Calculated properties

At the r²SCAN level, In3GaAl6As6Sb4 [C2] shows a volume of the conventional unit cell of 1084 Å³ and a number of formula units Z of 2.

According to r²SCAN, Lu2O3 [C2/m] has a unit cell volume (20 atoms) of 300.8 Å³.

According to PBEsol, Sc2SbAsSe6 [Pm] has a unit-cell volume (Z = 1) of 249.9 Å³.

According to AM05, RbLi3S2 [C2/m] has a unit cell volume of 501.1 Å³ and a number of formula units Z of 4.

According to r²SCAN, HfTi2AlN [Cmcm] has a unit-cell volume of 295.0 Å³, a number of atoms in the cell of 20 and a volume per atom of 14.75 Å³.

According to r2SCAN+rVV10, Ti3CTe [Imma] has a unit cell volume (20 atoms) of 301.0 Å³ and a volume per atom of 15.05 Å³.

At the r2SCAN+rVV10 level, 2H-niobium disulphide shows a unit-cell volume (6 atoms) of 117.3 Å³.

At the r2SCAN+rVV10 level, Na4HgAs2 [Immm] shows a cell volume V (14 atoms) of 418.3 Å³ and a volume per atom of 29.88 Å³.